DFT results

Q: What does r2SCAN meta-GGA give for WSnV₂S₈ in Pmm2 (remark: another spin order may be lower)?
A: The magnetic moment per formula unit is 1.79 μB.

Q: What does r2SCAN meta-GGA give for tetradymite-type Sb₂Te₂S?
A: The magnetic moment per formula unit is 0.00 μB.

Q: What does r²SCAN+D4 give for TeBr₂ in Cmcm?
A: The magnetic moment per formula unit is 0.00 μB.

Q: What does DFT (PBEsol) give for CoNiGa2Ge in P3m1?
A: The magnetic moment per formula unit is 0.00 μB.

Task: estimate the HSEsol result for CoCs₃F₆ in Fm-3m (remark: not the ground state).
Answer: magnetic moment per formula unit 4.0 μB

Q: What does r²SCAN+U give for MnCo₂SiO₆ in P-1 (remark: the magnetic order is undecided)?
A: The magnetic moment per formula unit is 0.00 μB.

Q: What does r2SCAN meta-GGA give for AlFe₃Sc₂ in P6₃/mmc?
A: The magnetic moment per formula unit is 0.00 μB.

Q: What does HSE06 hybrid DFT give for tetragonal RuSrO₃ in I4/mcm?
A: The magnetic moment per formula unit is 2.00 μB.

Task: estimate the r2SCAN meta-GGA result for RhCa₂H₆ in P4mm.
Answer: magnetic moment per formula unit 0.00 μB

Task: estimate the r2SCAN meta-GGA result for V₁₃S₁₆ in P-1.
Answer: magnetic moment per formula unit 0.00 μB

Task: estimate the r2SCAN meta-GGA result for Sr4Cu6F19 in I23.
Answer: magnetic moment per formula unit 5.00 μB

Q: What does HISS give for Ti2Ag in Cmmm (remark: another spin order may be lower)?
A: The magnetic moment per formula unit is 2.52 μB.